Computed values

r²SCAN+rVV10 shifted to the HSE06 gap predicts that triclinic C20H32Cl2MnN4O12 (P-1) has a calculated excess of the optical onset over the energy gap of 0.33 eV, a photon energy hν at the 10 per micron onset of direct absorption of 3.74 eV, an absorption coefficient at 589 nm from direct transitions of 0.00 per μm and a theoretical maximum power conversion efficiency of a 0.5 μm thick solar cell from direct absorption of 4.1 %. r²SCAN+rVV10 predicts that I4/mmm In(101) on I41/a NbO2(100) (remark: this method failed a lab check: work of separation) has a work of separation W_sep of 0.59 J/m2. DFT-r2SCAN predicts that rhombohedral ordered RuSe0.5S1.5 (R-3) has a magnetization M of 0.00 μB per atom. PET-OMat-S (machine-learned potential) predicts that FeNi2Te4 (C2/m) has a ΔHf of -0.15 eV/atom. HSE06 + spin-orbit coupling predicts that conduction electrons in monoclinic KLaGeS4 (P21) has a peak thermoelectric power factor per relaxation time at 300 K of 6.8 ×10¹⁰ W/(m K² s), a peak thermoelectric power factor per relaxation time at 600 K of 14 ×10¹⁰ W/(m K² s) and a peak thermoelectric power factor per relaxation time at 900 K of 19 ×10¹⁰ W/(m K² s). r²SCAN+rVV10 gives monoclinic Ba5CrN5 (C2/m) (at 600 K) a Λ_median of heat-carrying phonons of 31 nm, a median speed of heat-carrying phonons of 2.1 km/s and a τ_median of heat-conducting phonons of 12 ps. r²SCAN+rVV10 predicts that Ga3ZrCl7 (Cm) has a calculated E_gap of 2.53 eV. r²SCAN+U predicts that monoclinic Ni2Si(P2O7)2 (C2/c) has an average volume of nickel atoms by Bader partitioning of 9.1 Å3, an average volume of silicon atoms by Bader partitioning of 2.6 Å3, an average volume of phosphorus atoms by Bader partitioning of 2.8 Å3 and an average volume of oxygen atoms by Bader partitioning of 15.2 Å3.